Cd₃S₂Se (P3m1, #156)
functional: Stillinger-Weber (force field)
unit cell volume: 309.1 Å³
number of formula units Z: 2
volume per atom: 25.76 Å³

PdAu₄ (Immm, #71)
functional: DFT-r2SCAN
unit cell volume (Z = 2): 169.7 Å³
volume per atom: 16.97 Å³

Na2IrSiO6 (P21/c)
functional: DFT-HSE06
unit cell volume: 191.2 Å³
number of atoms in the cell: 20

MgCoF₄ (Cmmm, #65)
functional: PBE+U
unit cell volume: 143.2 Å³
number of atoms in the cell: 12

1T-HfS₂ (P-3m1, #164)
functional: r2SCAN+D4
unit cell volume (3 atoms): 68.34 Å³

fcc Pt
functional: DFT-PBE
unit cell volume: 62.50 Å³
number of atoms in the cell: 4
volume per atom: 15.63 Å³

Mg2TiH6 (P-3m1)
functional: DFT-r2SCAN
unit cell volume: 78.84 Å³
number of atoms in the cell: 9

BAlP₂ (P3m1, #156)
functional: DFT-PBE
unit cell volume (Z = 1): 64.69 Å³

TaNb₃Au₂ (Amm2, #38)
functional: DFT-PBEsol
unit cell volume: 206.0 Å³
number of atoms in the cell: 12

TiNi8 (I4/mmm)
functional: MEAM (force field)
unit cell volume: 205.4 Å³
number of atoms in the cell: 18
volume per atom: 11.41 Å³

PbThTeO₆ (P2₁2₁2₁, #19)
functional: DFT-PBEsol
unit cell volume (36 atoms): 534.6 Å³
volume per atom: 14.85 Å³

CuSeS (Pca2₁, #29)
functional: DFT-r2SCAN
unit cell volume (12 atoms): 212.0 Å³

Li₂IrTeSe₅ (P2₁/m, #11)
functional: DFT-r2SCAN
unit cell volume: 880.9 Å³
number of formula units Z: 4

MoAl (P4/nmm, #129)
functional: DFT (LDA)
unit cell volume: 59.17 Å³
number of atoms in the cell: 4

Co₄Fe₅Ge₃O₁₆ (C2, #5)
functional: DFT-r2SCAN
unit cell volume (56 atoms): 579.0 Å³

Ca3Si2O6(OH)2·2H2O (Cc)
functional: r2SCAN+rVV10
unit cell volume (84 atoms): 841.7 Å³